First-principles data

formula, symmetry, theory, remark, calculated VBM–CBM gap [eV]
DyNaO₂, I4₁/amd, HSE06, 4f levels left out, 5.74
Ca(XeF2)4(AsF6)2, P21, r2SCAN+rVV10, -, 3.46
AgCa₂, C2/m, r2SCAN, -, 0.00
CsO₃Cl, R3m, r2SCAN, -, 5.72